DFT results

Compound  Space group  Case  Theory  Remark  Result
Ca₂Zr₃O₈  C2/m, #12  Ce_Ca  HSE06  further charges may be stable  double donor level (+2/+1) above E_v 2.29 eV; double donor level (+2/+1) below E_c 3.10 eV
quartz (SiO₂)  P3₂21, #154  Zr_Si-F_O complex  HSE06  -  transition level (+1/-1) above E_v 5.25 eV; transition level (+1/-1) below E_c 2.53 eV
4H-SiC  P63mc  P on C's site next to P on Si's site  HSE06  -  transition level (+2/0) above E_v 2.46 eV; transition level (+2/0) below E_c 0.68 eV
C₁₆H₁₂N₂O₈  P1̄, #2  V_O, Wyckoff 2i, at 0.31 0.17 0.72 in direct coordinates  HSE06  -  donor level (+1/0) above E_v 0.52 eV; donor level (+1/0) below E_c 2.72 eV
ordered Hf₀.₇₅Zr₀.₂₅O₂  P1, #1  Hᵢ  r2SCAN with HSE06 band edges  -  transition level (+1/-1) above E_v 3.86 eV; transition level (+1/-1) below E_c 1.92 eV
BiSbTe₃  P2/m, #10  Cr_Bi  HSE06  -  acceptor level (0/-1) above E_v 0.35 eV; acceptor level (0/-1) below E_c 0.29 eV
Zn₂SnSiAs₄  I4̄, #82  V_Zn, 2a site at (0, 0, 0)  HSE06  further charges may be stable  transition level (+2/-2) above E_v 0.26 eV; transition level (+2/-2) below E_c 1.10 eV
In3AlO6  R-3  Al vacancy, site 3a at 0 0 0  r2SCAN with HSE06 band edges  further charges may be stable  double donor level (+2/+1) above E_v 0.56 eV; double donor level (+2/+1) below E_c 2.78 eV; donor level (+1/0) above E_v 1.36 eV; donor level (+1/0) below E_c 1.97 eV; triple acceptor level (-2/-3) above E_v 2.18 eV; triple acceptor level (-2/-3) below E_c 1.15 eV